| compound | space group | method | result |
|---|---|---|---|
| ScRh3 | Pm-3m | PET-OMAD-S (machine-learned potential) | unit cell volume (4 atoms) 57.90 Å³ |
| ε-dititanium nitride | - | PET-OMAD-S (machine-learned potential) | unit cell volume (Z = 2) 72.11 Å³; volume per atom 12.02 Å³ |